1. CoGaV2 in P4/mmm, neutral vacant gallium site, periodic cell with 32 atoms: r²SCAN+rVV10 D(E) averaged from about 0.4 eV below to about 0.4 eV above E_F 1.042 states/eV per atom
2. GeIr2Zr2 in C2/c: r2SCAN meta-GGA real part of the dielectric function at 633 nm 4.3, imaginary part of the dielectric function at 633 nm 22
3. Al4Au4Ca in P42/nmc: r2SCAN meta-GGA nearest-neighbour Au–Al distance 2.57 Å, nearest-neighbour Ca–Au distance 3.18 Å
4. Ca2In3Si2 in C2/m: r2SCAN meta-GGA (remark: metallic, and in good metals electrons carry most of the heat) B/G 1.68, longitudinal sound velocity 4.28 km s⁻¹, speed of sound (transverse waves) 2.46 km s⁻¹, mean sound velocity v_m 2.74 km s⁻¹, Debye temperature θ_D 284 K, lower limit of lattice thermal conductivity 0.62 W/(m K)
5. LiRbS3Zr in P21/m: r²SCAN shifted to the HSE06 gap long-wavelength index of refraction 2.28, electronic contribution to the dielectric constant 5.19, refractive index at a wavelength of 589 nm 2.47, long-wavelength birefringence 0.218, birefringence (λ = 589 nm) 0.338, threshold energy for direct absorption of 1 per micrometer 2.62 eV
6. Ga3Ti5Zn in P63/mcm: r2SCAN meta-GGA total magnetic moment per atom 0.00 μ_B/atom
7. AsCdGeP in Cc, T/K = 600: r2SCAN meta-GGA percentage ratio of third-order to harmonic forces under classical thermal sampling 24, percentage share of four-phonon interactions in the scattering of heat-conducting phonons 19, percent of lattice heat conduction due to interband phonon tunneling 2
8. AsCo2Te2, tin replacing arsenic in a sheet, 1/7 substitution: r²SCAN+SOC (remark: doubtful) electron work function 4.84 eV